With PBEsol, we obtain for ordered Ba<sub>0.5</sub>Sr<sub>0.5</sub>In (space group P4/mmm, no. 123) a unit cell volume of 136.8 Å³ and a number of atoms in the cell of 4. With PBE+D3(BJ), we obtain for platinum disulphide (space group P-3m1, no. 164) a conventional cell volume of 51.61 Å³ and a number of atoms in the cell of 3. Calculations on Ti<sub>2</sub>W<sub>2</sub>NiCu<sub>3</sub> (space group I4mm, no. 107) with EAM (force field) (remark: doubtful: it relaxed to a cell whose proportions differ from the given one's by over 8%) yield a conventional cell volume of 230.6 Å³ and a number of formula units Z of 2. Calculations on La<sub>2</sub>CoGaO<sub>6</sub> (space group R-3, no. 148) with r2SCAN+U yield a unit cell volume (hexagonal axes, Z = 3) of 340.8 Å³ and a volume per atom of 11.36 Å³. Calculations on Ti<sub>7</sub>NbC<sub>4</sub> (space group R3m, no. 160) with PET-MAD-S 1.6 (machine-learned potential) yield a volume of the conventional unit cell (hexagonal axes) of 481.5 Å³ and a number of atoms in the cell of 36. Calculations on Hf2RuNi (space group P4/mmm) with PET-OMat-S (machine-learned potential) yield a unit cell volume (4 atoms) of 66.23 Å³. With PBE, we obtain for MgGe2ZnO4 (space group Cmmm) a volume of the conventional unit cell (16 atoms) of 191.4 Å³. Calculations on strontium titanium trioxide (space group P4mm, no. 99) with PBE yield a unit cell volume (Z = 1) of 61.60 Å³. With HSE12, we obtain for PtCu (space group P4mm, no. 99) a conventional cell volume (6 atoms) of 81.26 Å³. With r²SCAN, we obtain for Ta2WFe (space group Fm-3m) a volume of the conventional unit cell (Z = 4) of 250.2 Å³. Calculations on Pt<sub>2</sub>Ge<sub>3</sub> (space group P6<sub>3</sub>/mmc, no. 194) with PET-OMat-S (machine-learned potential) yield a unit cell volume of 183.8 Å³ and a number of formula units Z of 2. With PBEsol, we obtain for Li3Au8 (space group C2/m) a volume of the unit cell (22 atoms) of 351.2 Å³ and a volume per atom of 15.96 Å³. Calculations on ordered NiGe<sub>0.25</sub>Si<sub>0.75</sub> (space group R3, no. 146) with r²SCAN yield a unit cell volume (hexagonal axes, 24 atoms) of 276.8 Å³. With r²SCAN, we obtain for ZrCuAgZn (space group F-43m, no. 216) a cell volume (16 atoms) of 259.2 Å³. With PBE, we obtain for YScPb (space group I4/mmm, no. 139) a unit cell volume of 330.2 Å³, a number of atoms in the cell of 12 and a volume per atom of 27.52 Å³. Calculations on RbCrCl<sub>3</sub> (space group P3<sub>1</sub>21, no. 152) with r2SCAN+U yield a conventional cell volume (Z = 3) of 379.8 Å³ and a volume per atom of 25.32 Å³. With r²SCAN, we obtain for Hf<sub>5</sub>Sn<sub>3</sub>Ge (space group P6<sub>3</sub>/mcm, no. 193) a unit-cell volume (Z = 2) of 372.6 Å³ and a volume per atom of 20.70 Å³. With PET-OMat-S (machine-learned potential), we obtain for Sn2SeTe (space group Cm) a volume of the conventional unit cell of 737.5 Å³ and a number of formula units Z of 6. Calculations on NaRhO3 (space group Pnma) with r²SCAN yield a conventional cell volume of 211.6 Å³ and a number of atoms in the cell of 20. With SevenNet-0 (machine-learned potential), we obtain for Lu3ZrS4 (space group Pm-3m) a unit cell volume of 152.1 Å³ and a number of formula units Z of 1. With HSE06, we obtain for thallium gallium ditelluride (space group C2, no. 5) a volume of the unit cell of 2243 Å³, a number of formula units Z of 16 and a volume per atom of 35.04 Å³. With MACE-MPA-0 (machine-learned potential), we obtain for GeSb<sub>2</sub>Se<sub>2</sub>Te<sub>2</sub> (space group R-3m, no. 166) a volume of the conventional unit cell (hexagonal axes, Z = 3) of 574.6 Å³. Calculations on Na<sub>2</sub>CdSnO<sub>4</sub> (space group I-4, no. 82) with r²SCAN yield a unit cell volume of 254.9 Å³, a number of formula units Z of 2 and a volume per atom of 15.93 Å³. With r2SCAN+U+rVV10, we obtain for Cs<sub>3</sub>Cu<sub>2</sub>CdCl<sub>9</sub> (space group C2/m, no. 12) a unit-cell volume (30 atoms) of 781.5 Å³ and a volume per atom of 26.05 Å³.